{"formula": "MgCu2Te2", "sg": "R-3m", "xc": "HSE06", "density [g/cm³]": 6.065, "mean distance to the nearest neighbour [Å]": 2.638, "lattice constant a [Å]": 4.279, "lattice constant c [Å]": 21.07, "mean distance from the Te site to its 7 nearest neighbours [Å]": 2.806}
{"formula": "LiPuAs₂", "sg": "#11", "xc": "r2SCAN", "density [g/cm³]": 8.16, "energy above competing phases [meV/atom]": -3, "cohesive energy [eV/atom]": 3.65, "states at Fermi level [per eV per atom]": 0.13}
{"formula": "amorphous Ta80Ti13Si7 oxide", "xc": "r2SCAN+rVV10", "remark": "a learned potential made the glass", "density [g/cm³]": 6.74}
{"formula": "RbCaSbI₆", "sg": "#149", "xc": "r2SCAN", "density [g/cm³]": 3.824, "mean distance to the nearest neighbour [Å]": 3.125, "lattice constant a [Å]": 7.959, "lattice constant c [Å]": 7.984, "mean distance from the Ca site to its 6 nearest neighbours [Å]": 3.134}
{"formula": "MgFeTi(PO4)3", "sg": "R3c", "xc": "r2SCAN+U", "density [g/cm³]": 3.17, "energy above competing phases [meV/atom]": 3}
{"formula": "In₁₃.₆Zn₁₂Ga₁₀.₃Sn₅.₄O₅₈.₇ glass", "xc": "r2SCAN+rVV10", "remark": "a learned potential made the glass", "density [g/cm³]": 6.177, "Young's modulus [GPa]": 107.775, "mean coordination of the cations": 5.012, "mean bond length [Å]": 2.044, "formation energy [eV/atom]": -1.780}
{"formula": "sulphur (S)", "sg": "#148", "xc": "r2SCAN+rVV10", "density [g/cm³]": 2.30, "energy above competing phases [meV/atom]": 40, "cohesive energy [eV/atom]": 3.04, "measured": "density = 2.14 g/cm³ (epsilon rhombohedral (S6 rings)); S (orthorhombic, Fddd): cohesive energy = 2.85 eV per atom"}
{"formula": "As₃Sb₂Te₅ glass", "xc": "r2SCAN+rVV10", "remark": "a learned potential made the glass", "density [g/cm³]": 5.631, "Young's modulus [GPa]": 22.904, "mean coordination": 2.650, "mean bond length [Å]": 2.753, "formation energy [eV/atom]": 0.064}
{"formula": "1T-titanium diselenide", "case": "under 4 GPa pressure, initially 1T with octahedral coordination", "xc": "r2SCAN+D3(BJ)", "density [g/cm³]": 5.695, "mean distance to the nearest neighbour [Å]": 2.521, "shortest distance from Ti to another atom [Å]": 2.521, "measured": "TiSe2 (hexagonal, P-3m1) at ambient pressure: density = 5.26 g/cm³"}
{"formula": "Gd₅Pb₃", "sg": "#193", "xc": "r2SCAN+rVV10", "density [g/cm³]": 9.73, "energy above competing phases [meV/atom]": -29, "cohesive energy [eV/atom]": 4.56, "states at Fermi level [per eV per atom]": 0.29}
{"formula": "Mn₅Ga₂Al", "sg": "#139", "xc": "r2SCAN", "density [g/cm³]": 6.52}
{"formula": "HfNb2Zn", "sg": "P4/mmm", "xc": "r2SCAN", "remark": "elastically unstable", "density [g/cm³]": 9.98}
{"formula": "Lu₁₆Cu₁₅CrO₄₈", "sg": "#1", "xc": "r2SCAN+U", "density [g/cm³]": 8.77, "energy above competing phases [meV/atom]": 79}
{"formula": "NaVCl₄", "sg": "#15", "xc": "r2SCAN+U+rVV10", "density [g/cm³]": 2.51}
{"formula": "WNi glass (atomic ratio W:Ni = 71:29)", "xc": "r2SCAN", "remark": "a learned potential made the glass", "density [g/cm³]": 16.764, "mean coordination": 12.58, "mean bond length [Å]": 2.761, "formation energy [eV/atom]": 0.284}
{"formula": "CsTlPb(CO3)AtF", "sg": "R3m", "xc": "r2SCAN", "density [g/cm³]": 5.90}
{"formula": "BaTe₄O₉", "sg": "#15", "xc": "r2SCAN", "density [g/cm³]": 5.48, "energy above competing phases [meV/atom]": -1, "cohesive energy [eV/atom]": 4.07}
{"formula": "Si–Ca–Al–O–N glass (30 at.% Si, 5.7 at.% Ca, 2.3 at.% Al, 47.7 at.% O and 14.3 at.% N)", "xc": "r2SCAN+rVV10", "remark": "a learned potential made the glass", "density [g/cm³]": 2.571, "Young's modulus [GPa]": 94.710, "mean coordination of the cations": 4.306, "mean bond length [Å]": 1.833, "formation energy [eV/atom]": -2.545}
{"formula": "Sn₂₄.₃Ga₁₀.₉O₆₄.₉ glass", "xc": "r2SCAN+rVV10", "remark": "a learned potential made the glass", "density [g/cm³]": 6.25}
{"formula": "amorphous Fe81P13C6", "xc": "r2SCAN", "remark": "a learned potential made the glass", "density [g/cm³]": 7.147, "mean coordination": 11.995, "mean bond length [Å]": 2.550, "formation energy [eV/atom]": 0.021}
{"formula": "Hf₂₇.₇Si₅.₇O₆₆.₇ glass", "xc": "r2SCAN+rVV10", "remark": "a learned potential made the glass", "density [g/cm³]": 8.315, "Young's modulus [GPa]": 133.005, "mean coordination of the cations": 5.931, "mean bond length [Å]": 2.051, "formation energy [eV/atom]": -3.586}
{"formula": "PbGeS₂", "sg": "#123", "xc": "r2SCAN", "density [g/cm³]": 6.061, "mean distance to the nearest neighbour [Å]": 2.865, "lattice constant a [Å]": 4.055, "lattice constant c [Å]": 5.729, "mean distance from the Pb site to its 6 nearest neighbours [Å]": 2.867}
{"formula": "InAlSnO₄", "sg": "#7", "xc": "r2SCAN", "density [g/cm³]": 5.88, "energy above competing phases [meV/atom]": 75, "cohesive energy [eV/atom]": 5.11}
{"formula": "Hf₃S₅", "sg": "#2", "xc": "r2SCAN+rVV10", "density [g/cm³]": 7.01, "energy above competing phases [meV/atom]": -3, "cohesive energy [eV/atom]": 6.23, "states at Fermi level [per eV per atom]": 0.26}
{"formula": "Sn₁₅.₉Ge₈.₉W₅.₄Al₁.₆O₆₈.₂ glass", "xc": "r2SCAN+rVV10", "remark": "a learned potential made the glass", "density [g/cm³]": 5.74}
{"formula": "Li₂TaAl", "sg": "#216", "xc": "r2SCAN", "density [g/cm³]": 5.85, "energy above competing phases [meV/atom]": 529, "cohesive energy [eV/atom]": 3.32, "states at Fermi level [per eV per atom]": 0.37}
{"formula": "In₃NbS₆", "sg": "#1", "xc": "r2SCAN+rVV10", "density [g/cm³]": 4.69, "energy above competing phases [meV/atom]": 15, "cohesive energy [eV/atom]": 4.22}
{"formula": "ZrNbN", "sg": "#129", "xc": "PBEsol", "density [g/cm³]": 7.76, "energy above competing phases [meV/atom]": 48, "states at Fermi level [per eV per atom]": 0.48}
{"formula": "CuMnO₂", "sg": "#12", "xc": "r2SCAN+U", "density [g/cm³]": 5.39, "energy above competing phases [meV/atom]": -28, "measured": "density = 5.46 g/cm³ (crednerite, calculated from X-ray cell)"}
{"formula": "WNiCu2", "sg": "Pmc21", "xc": "r2SCAN", "density [g/cm³]": 12.40, "energy above competing phases [meV/atom]": 66, "cohesive energy [eV/atom]": 5.06, "states at Fermi level [per eV per atom]": 0.51}